{"compound": "tetragonal HgTi", "space_group": "P4/mmm", "method": "r2SCAN meta-GGA", "interband ε2 (0.5 eV)": 31, "interband ε2 (0.75 eV)": 17, "interband ε2 (1 eV)": 20, "interband ε2 (1.25 eV)": 20, "interband ε2 (1.5 eV)": 19, "interband ε2 (2 eV)": 18}
{"compound": "Ir4PdGa5", "space_group": "P4/mmm", "method": "r2SCAN meta-GGA", "interband ε2 (0.5 eV)": 40, "interband ε2 (0.75 eV)": 28, "interband ε2 (1 eV)": 28, "interband ε2 (1.25 eV)": 23, "interband ε2 (1.5 eV)": 16, "interband ε2 (2 eV)": 14}
{"compound": "Hf2NiPt", "space_group": "Amm2", "method": "r2SCAN meta-GGA", "interband ε2 (3 eV)": 12, "interband ε2 (5 eV)": 10}
{"compound": "CoNi2AuN", "space_group": "P4/mmm", "method": "r2SCAN meta-GGA", "interband ε2 (3 eV)": 13, "interband ε2 (5 eV)": 10}
{"compound": "tetragonal SnZn3Au4Ba2", "space_group": "P-4m2", "method": "r2SCAN meta-GGA", "interband ε2 (3 eV)": 5.6, "interband ε2 (5 eV)": 5.5}
{"compound": "orthorhombic Zn3Ir2Ca3", "space_group": "Cmcm", "method": "r2SCAN meta-GGA", "interband ε2 (0.5 eV)": 46, "interband ε2 (0.75 eV)": 38, "interband ε2 (1 eV)": 30, "interband ε2 (1.25 eV)": 28, "interband ε2 (1.5 eV)": 25, "interband ε2 (2 eV)": 17}
{"compound": "rhombohedral Ti3PdS6", "space_group": "R-3", "method": "r2SCAN meta-GGA", "interband ε2 (0.5 eV)": 29, "interband ε2 (0.75 eV)": 24, "interband ε2 (1 eV)": 23, "interband ε2 (1.25 eV)": 15, "interband ε2 (1.5 eV)": 11, "interband ε2 (2 eV)": 13}
{"compound": "hexagonal Ga3RhRu2Zr3", "space_group": "P-62m", "method": "r2SCAN meta-GGA", "interband ε2 (3 eV)": 18, "interband ε2 (5 eV)": 13}